KAgFe2I8 in P-3 by r²SCAN+U+rVV10 => energy above hull 63 meV/atom, density 4.60 g/cm³, formation energy with spin-orbit coupling -0.476 eV/atom
TiCu$_2$P in I4$_1$/amd, neutral point defect V$_{\mathrm{P}}$, P-rich by r2SCAN meta-GGA => unrelaxed formation energy 3.56 eV, change of net moment 0.0 μB